Crystal & Space group & Functional & Remark & Result \\
\hline
Al2YTiO6 & Imm2 & hybrid DFT (HSE06) & another spin order may be lower & total magnetization 1.0 μB per formula unit \\
GaBe2CuTe4 & I-42m & DFT (r2SCAN) & - & net moment 0.00 μB/formula unit \\
Ba4Sb3 & I-43d & DFT (r2SCAN) & - & net moment 0.00 μB/formula unit \\
LiSr3LaFeO8 & Amm2 & r2SCAN+U & - & total spin moment per formula unit 4.00 μB \\
Fe2CoGe & C2/m & DFT-PBEsol & doubtful: it relaxed to a cell whose proportions differ from the given one's by over 8%; another spin order may be lower & total spin moment 5.09 μB per formula unit \\
Mn4V3Ge & R-3m & DFT (r2SCAN) & doubtful; another spin order may be lower & total magnetic moment 5.10 μB per formula unit \\
NbThAsH & P4/nmm & DFT (r2SCAN) & - & magnetic moment 0.00 μB/formula unit \\
Pd2MgLi3 & Pmm2 & r2SCAN+rVV10 & - & magnetic moment per formula unit 0.00 μB \\
CrMn3Te8 & R-3m & rev-vdW-DF2 & - & net magnetic moment 10.99 μB/formula unit \\
Ir3Mn & I4/mmm & DFT (r2SCAN) & - & magnetic moment 0.00 μB per formula unit \\
CuV12Ge3 & Pmmm & DFT (r2SCAN) & - & magnetic moment per formula unit 0.00 μB \\
FeScBC & P4/nmm & DFT (r2SCAN) & - & total magnetic moment per formula unit 1.99 μB \\
CdMnSSe & R3m & DFT-PBEsol & not the ground state & total magnetic moment 4.99 μB per formula unit \\
VTe2 & P-3m1 & DFT (LDA) & - & total magnetic moment 0.00 μB per formula unit \\
Al6Ir3Co3Ta4 & Fmm2 & DFT (r2SCAN) & another spin order may be lower & total magnetic moment per formula unit 4.98 μB \\
Al4CoRe4 & I4mm & DFT (r2SCAN) & - & magnetic moment 0.58 μB per formula unit \\